Calculated properties

r2SCAN gives trigonal BaTaTeO6 in P-31c an unscreened Drude plasma frequency ħω_p of 1.78 eV, a minimum unscreened plasma energy over polarizations of 0.27 eV, an energy of the lowest plasmon mode of 0.97 eV, an interband absorption onset energy of 2.31 eV, an optical transparency window width ΔE above the plasmon of 1.34 eV and an opaque-surface solar absorptance α_sol of 82 %.